DFT results

β-boron oxide by the RPA on formation and cohesion (on r2SCAN's orbitals) -> E<sub>f</sub> (RPA) -2.58 eV atom⁻¹, cohesive energy in the random-phase approximation 6.29 eV atom⁻¹; vs expt.: B2O3 (phase not stated): formation enthalpy -1273.5 kJ/mol (298.15 K), cohesive energy 748.81 kcal/mol (single crystal, 0 K)
Mn5AuS8 (F-43m) by DFT-r2SCAN -> shortest Mn–S distance 2.37 Å, shortest Au–S distance 2.42 Å